First-principles data

With SevenNet-0 (machine-learned potential), we obtain for Y2Co2Ga (space group Immm) a lowest optical phonon at the zone centre (negative if imaginary) of 101.7 cm⁻¹. Calculations on CuGaAl2 (space group Cmcm) with SevenNet-l3i5 (machine-learned potential) yield a lowest optical phonon at the zone centre (negative if imaginary) of 41.72 cm⁻¹. Calculations on ordered AlP0.2Sb0.8 (space group I-4) (biaxial ε∥ = +1.2%, (001) plane) with r²SCAN yield a lowest optical phonon at the zone centre (negative if imaginary) of 89.28 cm⁻¹, a mean lattice thermal conductivity at 300 K of 32.84 W/(m K), a lattice thermal conductivity across the c axis at 300 K of 33.33 W/(m K), a lattice thermal conductivity along the c axis at 300 K of 31.85 W/(m K) and a mean lattice thermal conductivity at 300 K with a single isotope of each element of 33.61 W/(m K). Calculations on Ti3Nb3Al2C4 (space group P3m1) with GGA-PBEsol yield a lowest optical phonon at the zone centre (negative if imaginary) of 74.77 cm⁻¹, a resistivity from phonons at 300 K (in the basal plane) of 27.61 μΩ cm, a resistivity from phonons at 300 K (along c) of 116.1 μΩ cm, an electron-phonon coupling constant λ of 0.284 and an electrons' mean free path at 300 K of 7.051 nm. With rVV10, we obtain for HfPtSSe3 (space group P3m1) (biaxial ε∥ = +3%, (0001) plane) a lowest optical phonon at the zone centre (negative if imaginary) of 24.24 cm⁻¹. Calculations on Hf3Co4Zn (space group R-3m) with r²SCAN yield a lowest optical phonon at the zone centre (negative if imaginary) of 98.12 cm⁻¹. With SevenNet-l3i5 (machine-learned potential), we obtain for CaNi4O8 (space group R-3m) (biaxial ε∥ = +1.5%, (0001) plane) a lowest optical phonon at the zone centre (negative if imaginary) of 119.4 cm⁻¹. With EAM (force field), we obtain for WPtAg (space group P4/nmm) (biaxial ε∥ = -1.2%, (001) plane) a lowest optical phonon at the zone centre (negative if imaginary) of 45.82 cm⁻¹.